Zr2Ni3Ga (P6_3/mmc) | r2SCAN | Zr-site Vzz 0.68 ×10²¹ V/m² | EFG asymmetry parameter η at the Zr site 0.00 | absolute value of eQV_zz/h at the zirconium nucleus 2.91 MHz | highest Zr NQR frequency 0.873 MHz | Ni-site Vzz 0.73 ×10²¹ V/m² | EFG asymmetry parameter η at the Ni site 0.79
LiNiIrF6 (P4_2nm) | r²SCAN+U | Li-site Vzz -0.023 ×10²¹ V/m² | absolute value of eQV_zz/h at the lithium nucleus 0.022 MHz | highest Li NQR frequency 0.011 MHz | Ni-site Vzz -0.88 ×10²¹ V/m²
GdRhI (P-3m1) | r²SCAN+rVV10 | I-site Vzz 3.13 ×10²¹ V/m² | EFG asymmetry parameter η at the I site 0.02 | absolute value of eQV_zz/h at the iodine nucleus 52.0 MHz | highest I NQR frequency 15.6 MHz
YMoFe11 (Imm2) | r2SCAN | Y-site Vzz 1.35 ×10²¹ V/m² | EFG asymmetry parameter η at the Y site 0.24 | Mo-site Vzz 6.52 ×10²¹ V/m² | EFG asymmetry parameter η at the Mo site 0.91 | absolute value of eQV_zz/h at the molybdenum nucleus 3.47 MHz | highest Mo NQR frequency 0.931 MHz
TlAl(BO3)2 (R-3) | r2SCAN | Tl-site Vzz -8.02 ×10²¹ V/m² | EFG asymmetry parameter η at the Tl site 0.00 | Al-site Vzz -0.178 ×10²¹ V/m² | EFG asymmetry parameter η at the Al site 0.00 | absolute value of eQV_zz/h at the aluminum nucleus 0.630 MHz | highest Al NQR frequency 0.189 MHz
Ni2IrTe6 (P-31m) | r²SCAN+rVV10 | Ni-site Vzz 1.42 ×10²¹ V/m² | EFG asymmetry parameter η at the Ni site 0.00 | absolute value of eQV_zz/h at the nickel nucleus 5.55 MHz | highest Ni NQR frequency 2.77 MHz | Te-site Vzz 11.7 ×10²¹ V/m² | EFG asymmetry parameter η at the Te site 0.22
Ac2Zr2O7 (Fd-3m) | r2SCAN | Ac-site Vzz -36.8 ×10²¹ V/m² | EFG asymmetry parameter η at the Ac site 0.00 | Zr-site Vzz 8.32 ×10²¹ V/m² | EFG asymmetry parameter η at the Zr site 0.00 | absolute value of eQV_zz/h at the zirconium nucleus 35.4 MHz | highest Zr NQR frequency 10.6 MHz
CaNi2Si (Cmcm) | r2SCAN | Ca-site Vzz -2.96 ×10²¹ V/m² | EFG asymmetry parameter η at the Ca site 0.93 | absolute value of eQV_zz/h at the calcium nucleus 2.92 MHz | highest Ca NQR frequency 0.568 MHz | Ni-site Vzz 3.88 ×10²¹ V/m² | EFG asymmetry parameter η at the Ni site 0.62
SrAu(SeO3)2 (C2/c) | r2SCAN | Sr-site Vzz -2.28 ×10²¹ V/m² | EFG asymmetry parameter η at the Sr site 0.32 | absolute value of eQV_zz/h at the strontium nucleus 16.8 MHz | highest Sr NQR frequency 2.78 MHz | Se-site Vzz -34.9 ×10²¹ V/m² | EFG asymmetry parameter η at the Se site 0.16
Ti3RuCu2 (P4/mmm) | r2SCAN | Ru-site Vzz -0.58 ×10²¹ V/m² | EFG asymmetry parameter η at the Ru site 0.00 | absolute value of eQV_zz/h at the ruthenium nucleus 6.41 MHz | highest Ru NQR frequency 1.92 MHz | Cu-site Vzz 0.11 ×10²¹ V/m² | EFG asymmetry parameter η at the Cu site 0.00
YZr2Ru (Immm) | r2SCAN | Ru-site Vzz 6.03 ×10²¹ V/m² | EFG asymmetry parameter η at the Ru site 0.83 | absolute value of eQV_zz/h at the ruthenium nucleus 67.1 MHz | highest Ru NQR frequency 18.2 MHz
Mg2RhIn3 (Pmma) | r2SCAN | Rh-site Vzz 4.30 ×10²¹ V/m² | EFG asymmetry parameter η at the Rh site 0.85
PdAuBi2 (P-3m1) | r2SCAN | Pd-site Vzz -4.47 ×10²¹ V/m² | EFG asymmetry parameter η at the Pd site 0.00 | absolute value of eQV_zz/h at the palladium nucleus 71.4 MHz | highest Pd NQR frequency 21.4 MHz | EFG asymmetry parameter η at the Bi site 0.00
LaAu11Sn (C2/m) | r2SCAN | La-site Vzz 1.73 ×10²¹ V/m² | EFG asymmetry parameter η at the La site 0.43 | absolute value of eQV_zz/h at the lanthanum nucleus 8.63 MHz | highest La NQR frequency 1.81 MHz | Sn-site Vzz 5.71 ×10²¹ V/m² | EFG asymmetry parameter η at the Sn site 0.56
Nb5SnGe2 (I4/mcm) | r2SCAN | Sn-site Vzz 5.14 ×10²¹ V/m² | EFG asymmetry parameter η at the Sn site 0.00 | Ge-site Vzz 7.49 ×10²¹ V/m² | EFG asymmetry parameter η at the Ge site 0.31 | absolute value of eQV_zz/h at the germanium nucleus 35.5 MHz | highest Ge NQR frequency 5.87 MHz
L12 Hf3Al | r2SCAN | Hf-site Vzz -7.38 ×10²¹ V/m² | EFG asymmetry parameter η at the Hf site 0.00 | absolute value of eQV_zz/h at the hafnium nucleus 601 MHz | highest Hf NQR frequency 129 MHz | Al-site Vzz 0.00 ×10²¹ V/m²
C10H12Cl2CuN4O2 (P-1) | r²SCAN+rVV10 | Cu-site Vzz -8.99 ×10²¹ V/m² | EFG asymmetry parameter η at the Cu site 0.13 | absolute value of eQV_zz/h at the copper nucleus 47.8 MHz | highest Cu NQR frequency 24.0 MHz | O-site Vzz 16.8 ×10²¹ V/m² | EFG asymmetry parameter η at the O site 0.56
Y2ScGa6 (P6/mmm) | r2SCAN | Y-site Vzz 0.98 ×10²¹ V/m² | EFG asymmetry parameter η at the Y site 0.00 | Sc-site Vzz 0.58 ×10²¹ V/m² | EFG asymmetry parameter η at the Sc site 0.00 | absolute value of eQV_zz/h at the scandium nucleus 3.06 MHz | highest Sc NQR frequency 0.656 MHz
Cs2TlAsF6 (Fm-3m) | r2SCAN | Cs-site Vzz 0.00 ×10²¹ V/m² | Tl-site Vzz 0.00 ×10²¹ V/m² | As-site Vzz 0.00 ×10²¹ V/m² | F-site Vzz 7.99 ×10²¹ V/m² | EFG asymmetry parameter η at the F site 0.00
Na2BaCaBr6 (R3) | r²SCAN+rVV10 | Ba-site Vzz 4.37 ×10²¹ V/m² | EFG asymmetry parameter η at the Ba site 0.00 | absolute value of eQV_zz/h at the barium nucleus 24.9 MHz | highest Ba NQR frequency 12.5 MHz | Ca-site Vzz 0.137 ×10²¹ V/m² | EFG asymmetry parameter η at the Ca site 0.00
HfZnGe2 (P4/nmm) | r2SCAN | Hf-site Vzz 3.02 ×10²¹ V/m² | EFG asymmetry parameter η at the Hf site 0.00 | absolute value of eQV_zz/h at the hafnium nucleus 246 MHz | highest Hf NQR frequency 52.8 MHz | Zn-site Vzz -0.07 ×10²¹ V/m² | EFG asymmetry parameter η at the Zn site 0.00
W2RhPt5 (Amm2) | r2SCAN | Rh-site Vzz 2.79 ×10²¹ V/m²
Y2NS (R-3m) | r2SCAN | Y-site Vzz 0.65 ×10²¹ V/m² | EFG asymmetry parameter η at the Y site 0.00 | N-site Vzz 0.05 ×10²¹ V/m² | EFG asymmetry parameter η at the N site 0.00 | absolute value of eQV_zz/h at the nitrogen nucleus 0.023 MHz | highest N NQR frequency 0.017 MHz
Zr3IrCu2 (Cmmm) | r2SCAN | Cu-site Vzz -0.30 ×10²¹ V/m² | EFG asymmetry parameter η at the Cu site 0.79 | absolute value of eQV_zz/h at the copper nucleus 1.58 MHz | highest Cu NQR frequency 0.869 MHz